{"formula": "Co3NiGa2", "sg": "P4/mmm", "case": "elements: metals", "xc": "r2SCAN", "energy cost of the most favourable interchange of two atoms of different species [eV]": -0.19}
{"formula": "CuInZrS3", "sg": "Cmcm", "case": "elements: metals", "xc": "r2SCAN", "energy cost of the most favourable interchange of two atoms of different species [eV]": 1.91}